Simulation summary

MgIr2 [P63/mmc], (10-10) surface, ending in Mg2Ir over 2 Ir by r2SCAN → work function 4.19 eV
amorphous Hf49Ta32Y19 oxide by r2SCAN with HSE06's shift (remark: a learned potential made the glass) → calculated Tauc gap 5.01 eV, refractive index at 633 nm 2.092
Tl₃Cu₃Ta₂S₈ [C2] by r2SCAN+rVV10 → electron mass (at 15° from [10−1]) 0.69 m_e, electron mass (along b) 0.97 m_e, electron mass (at 34° from the normal to the ab plane) 1.6 m_e
Y6As3TeS2 [C2/m] by r2SCAN → volume 24.3 Å³/atom
MgBe8C3N2 [I-4m2] by diffusion Monte Carlo on cohesion (with LDA's fixed nodes) → cohesive energy by diffusion Monte Carlo 4.94 eV per atom
FePTe [P2₁/c], lattice parameters set to FeAsTe values by HSE06 → calculated smallest direct gap 1.926 eV
AgSn₄Se₆ [Cm] by r2SCAN+rVV10 → calculated band gap 0.00 eV
SrN₂ [I4/mmm] by r2SCAN → rms displacement along one axis at 0 K (Sr) 0.041 Å, rms displacement along one axis at 0 K (N) 0.065 Å
Y₁₈AgCu₅Si₆S₄₂ [R3] by r2SCANh → net moment 0.00 μB/atom
FePd₂Pt [P2₁/m] by r2SCAN + SOC → spin magnetisation 0.89 T
Co [Fm3̄m] by TM → net moment 1.69 μB/atom; vs expt.: saturation moment per atom = 1.7 μB (fcc, bulk phase value)
MgIn₃Sn₃ [R3̄] by r2SCAN → density 6.65 g/cm³